Simulation summary

When RhNbTe5 (Cmcm) is calculated with r2SCAN+rVV10, the L* value is 71, the CIELAB a* (+ red, − green) is 0.00, the b* is -1 and the C*ab is 1.
When Ir12BaB6 (R-3m) is calculated with DFT (r2SCAN), the L* value is 79, the CIELAB a* (+ red, − green) is 1, the b* is 0.00 and the C*ab is 1.
We ran DFT (r2SCAN) on Hf3TiRh4 (P4/mmm) and found that its L* value is 69, its CIELAB a* (+ red, − green) is 9, its b* is 2 and its C*ab is 10.
When Rh3NbY2 (R-3m) is calculated with DFT (r2SCAN), the L* value is 79, the CIELAB a* (+ red, − green) is 0.00, the b* is 2 and the C*ab is 2.